Calculated properties

BaPd₃Au₂ (P6/mmm) was studied in r²SCAN, intrinsic part, bands filled at 300 K, where its spin Hall conductivity (r2SCAN) equals 166 ħ/e S/cm and its σSH (r2SCAN, spin ∥ spin current) equals 42 ħ/e S/cm.